First-principles data

Cr$_{4}$InAgSe$_{8}$ (No. 216); DFT (r2SCAN); shear modulus 27.8 GPa; Young's modulus 73.8 GPa; Poisson ratio 0.33; density 5.63 g/cm³; hydrostatic bulk modulus 72.1 GPa; universal anisotropy index 0.51
Sn$_{5}$InMn$_{6}$Tm (No. 187); DFT (r2SCAN); shear modulus 49 GPa; Young's modulus 119 GPa
Zn$_{2}$Sc$_{6}$CO (No. 225); DFT (r2SCAN); shear modulus 83.9 GPa; Young's modulus 198 GPa; Poisson ratio 0.18; density 4.12 g/cm³; hydrostatic bulk modulus 104 GPa; universal anisotropy index 0.00
GdTlSe$_{2}$ (No. 166); r2SCAN+rVV10; shear modulus 25.7 GPa; Young's modulus 64.8 GPa; Poisson ratio 0.26; density 7.42 g/cm³; hydrostatic bulk modulus 44.8 GPa; universal anisotropy index 0.85; vs observed: GdTlSe2 (monoclinic): density 7.13 g/cm³ (X-ray)